Computed values

Calculations on Ca replacing Y (Ca_Y) (14-fold site) in hexagonal Ir₃Y₅ (P6₃/mcm) (1 in 20) with MACE-MPA-0 (machine-learned potential) yield a ΔE_sub of 0.59 eV.
With PBEsol, we obtain for triclinic PtCrF₆ (P1̄) (no spin) an atomic volume of 14.1 Å3/atom.